DFT results

Calculations on Sn5SrTe6 (C2/m) with PET-OMat-S (machine-learned potential) yield a lowest optical phonon at the zone centre (negative if imaginary) of -34.63 cm⁻¹.
With DFT-LDA, we obtain for InMnNiRh (Pmmm) a lowest optical phonon at the zone centre (negative if imaginary) of 116.8 cm⁻¹.
Calculations on KRbAl2Si2 (P4mm) with MACE-MPA-0 (machine-learned potential) yield a lowest optical phonon at the zone centre (negative if imaginary) of 77.08 cm⁻¹.
With MACE-MPA-0 (machine-learned potential), we obtain for Ca5In4Sn (P4/mmm) a lowest optical phonon at the zone centre (negative if imaginary) of 40.32 cm⁻¹.
With PET-OMat-S (machine-learned potential), we obtain for AsBaMoO6 (P312) a lowest optical phonon at the zone centre (negative if imaginary) of 92.12 cm⁻¹.
With HSE06 hybrid DFT, we obtain for Ca3BN3 (P4/mmm) a lowest optical phonon at the zone centre (negative if imaginary) of 109.5 cm⁻¹.
Calculations on CdSn4Te5 (I4) with r2SCAN meta-GGA yield a lowest optical phonon at the zone centre (negative if imaginary) of -25.63 cm⁻¹.
Calculations on NiPd2Ti (P4/mmm) (at 6 gigapascals) with HSE06 hybrid DFT yield a lowest optical phonon at the zone centre (negative if imaginary) of 139.2 cm⁻¹.
Calculations on Ag2SrTe2 (P-3m1) with AM05 yield a lowest optical phonon at the zone centre (negative if imaginary) of 38.27 cm⁻¹.
Calculations on Hg3Se2Te3Zn2 (Imm2) with GGA-PBEsol yield a lowest optical phonon at the zone centre (negative if imaginary) of 12.92 cm⁻¹.
With HSE06 hybrid DFT, we obtain for AgCsKSb (P21/m) ((001)-plane biaxial strain: -1.2%) a lowest optical phonon at the zone centre (negative if imaginary) of 42.51 cm⁻¹.
With GGA-PBEsol, we obtain for Nb2P4WZr (Pmm2) a lowest optical phonon at the zone centre (negative if imaginary) of 84.37 cm⁻¹, an electron-phonon coupling constant λ of 0.207 and an electrons' mean free path at 300 K of 7.368 nm.